PBEsol+DMFT predicts that the (10-10) surface of PdNiSn2 in P-3m1 (3.5 Å film) has an electronic specific-heat coefficient γ of 8.628 mJ/(mol K²).

PBEsol+DMFT gives RuRhCo(110) in I4mm, #107 (9.3 Å thick layer) an electronic specific-heat coefficient γ of 19.713 mJ/(mol K²).

PBEsol+DMFT predicts that MoPtPdCu in F-43m, #216 (using the CoPtPdCu cell parameters) has an electronic specific-heat coefficient γ of 12.352 mJ/(mol K²).

PBEsol+DMFT gives MoPt2-type VPt2 (biaxially strained by -0.75% in the (010) plane) an electronic specific-heat coefficient γ of 5.850 mJ/(mol K²).

PBEsol+DMFT gives Ca2Fe2N3 in C2/m, #12 (ε_[010] = -1.6%, uniaxial) an electronic specific-heat coefficient γ of 24.059 mJ/(mol K²).

PBEsol+DMFT gives MgLaMn2Al in I-4m2, #119 an electronic specific-heat coefficient γ of 43.885 mJ/(mol K²).

PBEsol+DMFT gives NbIn in R-3m, #166 an electronic specific-heat coefficient γ of 4.008 mJ/(mol K²).

PBEsol+DMFT gives Cu3Ni2AgIn2 in R3m, #160 an electronic specific-heat coefficient γ of 10.880 mJ/(mol K²).

PBEsol+DMFT gives Fe2Ru3CoAl6 in Amm2 an electronic specific-heat coefficient γ of 74.08 mJ/(mol K²).

PBEsol+DMFT predicts that Ca2La2Ru in P4/mmm, #123 has an electronic specific-heat coefficient γ of 10.320 mJ/(mol K²).

PBEsol+DMFT predicts that Nb7Fe6 in R-3m has an electronic specific-heat coefficient γ of 136.2 mJ/(mol K²).

PBEsol+DMFT predicts that PdGaO2 in R-3m, #166 has an electronic specific-heat coefficient γ of 1.496 mJ/(mol K²).

PBEsol+DMFT gives MgNiCuSn in F-43m, #216 an electronic specific-heat coefficient γ of 2.912 mJ/(mol K²).

PBEsol+DMFT gives ReNiPdSe6 in P312, #149 an electronic specific-heat coefficient γ of 19.224 mJ/(mol K²).

PBEsol+DMFT predicts that Ca2RuRhGe2 in P-4m2, #115 has an electronic specific-heat coefficient γ of 8.346 mJ/(mol K²).

PBEsol+DMFT predicts that Zr2RhZn in Fm-3m, #225 has an electronic specific-heat coefficient γ of 10.872 mJ/(mol K²).

PBEsol+DMFT predicts that Zr3Fe2Rh(110) in P4/mmm, #123 (9.0 Å thick layer) has an electronic specific-heat coefficient γ of 22.416 mJ/(mol K²).

PBEsol+DMFT predicts that Ni (biaxially strained by +1% in the (110) plane) has an electronic specific-heat coefficient γ of 22.45 mJ/(mol K²). As measured, unstrained Ni (Fm-3m) has a Sommerfeld coefficient of 7.3 mJ/(mol K²) (below 5 K).

PBEsol+DMFT gives Ti2CSb in P63/mmc, #194 an electronic specific-heat coefficient γ of 6.964 mJ/(mol K²).

PBEsol+DMFT predicts that TiRh2In in P4/mmm, #123 has an electronic specific-heat coefficient γ of 6.440 mJ/(mol K²).

PBEsol+DMFT predicts that a (001) film of ZrTiSn (about 8 Å thick (on the ordered crystal's own axes), with Si for the outermost Sn) has an electronic specific-heat coefficient γ of 13.908 mJ/(mol K²).

PBEsol+DMFT predicts that Hf2Mo3Pt in R-3m has an electronic specific-heat coefficient γ of 14.718 mJ/(mol K²).

PBEsol+DMFT gives BaVNiP2 in I-4m2, #119 an electronic specific-heat coefficient γ of 28.400 mJ/(mol K²).

PBEsol+DMFT gives HfTaTi2N4 in Pmmm an electronic specific-heat coefficient γ of 8.728 mJ/(mol K²).